Simulation summary

Q: What does PET-MAD-S 1.6 (machine-learned potential) give for the sodium gold titanium sulfide NaAu3TiS4 [P-43m]?
A: The cell volume is 206.6 Å³ and the number of formula units Z is 1.

Task: estimate the r2SCAN result for ordered Cd0.5Zn0.5S [P3m1].
Answer: cell volume (4 atoms) 89.61 Å³

Task: estimate the HSE06 result for Mg3PtPd8 intermetallic [R-3m].
Answer: unit-cell volume (hexagonal axes, 36 atoms) 612.3 Å³

Task: estimate the PBE result for ordered Sc0.125Ga0.375Al0.5N [R-3m].
Answer: unit cell volume (hexagonal axes) 448.1 Å³, number of atoms in the cell 48 and volume per atom 9.335 Å³

Q: What does MACE-MPA-0 (machine-learned potential) give for ordered ZnSiP0.5Sb1.5 [C2]?
A: The unit-cell volume is 410.8 Å³ and the number of atoms in the cell is 16.

Q: What does PBEsol give for Cs2Li4BrCl5 [I-42m]?
A: The unit cell volume (Z = 2) is 607.0 Å³ and the volume per atom is 25.29 Å³.

Q: What does r2SCAN give for GaAl2B2As5 [R3m]?
A: The unit cell volume (hexagonal axes, 30 atoms) is 576.3 Å³.

Q: What does HSE06 give for Au2In [Cmcm]?
A: The unit-cell volume (Z = 4) is 235.2 Å³ and the volume per atom is 19.60 Å³.

Q: What does r2SCAN give for Hf2TcIn [P4/mmm]?
A: The volume of the conventional unit cell is 77.48 Å³ and the number of formula units Z is 1.

Task: estimate the rev-vdW-DF2 result for MoSeTe [P1].
Answer: volume of the unit cell 282.3 Å³ and number of formula units Z 4

Q: What does MACE-MPA-0 (machine-learned potential) give for TaIrCoCu [F-43m]?
A: The cell volume V is 221.9 Å³, the number of atoms in the cell is 16 and the volume per atom is 13.87 Å³.

Q: What does r2SCAN+rVV10 give for ordered Hf1.5Zr0.5Pd [P4mm]?
A: The conventional cell volume is 115.4 Å³ and the number of atoms in the cell is 6.